| formula | space group | case | method | remark | result |
|---|---|---|---|---|---|
| Sr$_{5}$Si$_{4}$ | C2/m, #12 | - | DFT (r2SCAN) | - | reflectivity at 450 nm 43 %; reflectivity at 550 nm 43 %; reflectivity at 633 nm 39 %; reflectivity at 650 nm 38 % |
| CaMg2AsSb | P3m1 | neutral Sb vacancy, 45-atom cell, from the pure elements | optB88-vdW | doubtful: it includes the strain energy of another functional's geometry | E$_{form}$ 3.10 eV |